First-principles data

Task: estimate the PET-MAD-S 1.6+D3(BJ) (machine-learned potential) result for monoclinic CdHg3O4 in Pm (-1% (010) biaxial strain) (remark: without LO-TO splitting).
Answer: highest Γ-point phonon frequency 598 cm^-1

Q: What does HSE06 give for orthorhombic YTh2GeSi4 in Amm2?
A: The density ρ is 7.17 g/cm^3 and the energy relative to competing phases is 42 meV atom⁻¹.

Q: What does HSE06 with spin–orbit coupling give for holes in NbV3O10 in P-4m2?
A: The thermoelectric power at 900 K and a carrier density of 1e+18 cm⁻³ is 740 μV K⁻¹, the thermoelectric power at 900 K and a carrier density of 1e+19 cm⁻³ is 542 μV K⁻¹, the thermoelectric power at 900 K and a carrier density of 1e+20 cm⁻³ is 345 μV K⁻¹ and the thermoelectric power at 900 K and a carrier density of 1e+21 cm⁻³ is 160 μV K⁻¹.

Task: estimate the r2SCAN+rVV10 result for monoclinic Mg2PbI6 in C2/m.
Answer: CBM effective mass 0.53 m0

Q: What does r²SCAN give for tetragonal W3ReGa in P4/nmm?
A: The K_0 is 285 GPa.

Task: estimate the r2SCAN with HSE06 band edges result for Sr on K's site in scheelite-type KTcO4 in I41/a (remark: further charges may be stable; Its formation energy is below zero at every Fermi level, so either the crystal takes up this defect in bulk, or a competing phase that would limit it isn't listed).
Answer: zero-phonon line for hole capture in charge state 0 3.31 eV, lattice relaxation energy for hole capture by the 0 charge state 0.82 eV, mean phonon energy of the q → q + 1 hole-capture transition with q = 0 82 meV, HR factor S, lower limit (h⁺ capture, charge state 0) 10.0, crossing-point barrier for nonradiative multiphonon hole capture by the center in charge state 0 1.88 eV and vertical emission energy for radiative hole capture by the 0 state 2.49 eV

Q: What does r²SCAN give for orthorhombic Zr6Co5Rh in Cmmm?
A: The average volume per atom is 16.8 Å^3/atom.

Task: estimate the r²SCAN result for Pd2O3 in C2/m.
Answer: Pd 4d PDOS per atom integrated over occupied states 8.2, E_F-referenced center of mass of the occupied Pd 4d partial DOS -3.41 eV, O 2p PDOS per atom integrated over occupied states 4.8 and E_F-referenced center of mass of the occupied O 2p partial DOS -4.43 eV

Task: estimate the r2SCAN+rVV10 result for GaTeI7 in Pc.
Answer: I 5p PDOS per atom integrated over occupied states 5.2 and occupied I 5p band centre relative to the VBM -1.48 eV

Task: estimate the r²SCAN result for monoclinic ZrPtSi3 in P2/m.
Answer: electronic density of states at the Fermi level N(E_F) 0.24 per eV per atom

Q: What does r2SCAN with HSE06 band edges give for a carbon-for-nitrogen substitution in triclinic SrWON2 in P1 (on the 1a site, fractional coordinates 1.0, 0.03, 0.5)?
A: The number of unpaired spins in charge state 0 is 1 and the number of unpaired spins in charge state -1 is 0.00.

Task: estimate the PET-OMat-S (machine-learned potential) result for zincblende magnesium selenide in F-43m.
Answer: average volume per atom 27.0 Å^3/atom